According to r2SCAN+rVV10, SrAs$_3$ (space group C2/m) has a Sr root mean square displacement (1D RMSD) at 298 K of 0.108 Å and an As root mean square displacement (1D RMSD) at 298 K of 0.101 Å.
At the r2SCAN meta-GGA level, KSbO3-type Bi$_3$Ru$_3$O$_{11}$ shows a Bi root mean square displacement (1D RMSD) at 298 K of 0.105 Å, a Ru root mean square displacement (1D RMSD) at 298 K of 0.055 Å and an O root mean square displacement (1D RMSD) at 298 K of 0.079 Å.